First-principles data

When Pt2Mo-type MoNi2 (space group Immm, No. 71) is calculated with r²SCAN, the total magnetic moment per formula unit is 0.00 μB.
We ran r²SCAN on BaCa2Au4 (space group Immm) and found that its net moment per formula unit is 0.00 μB.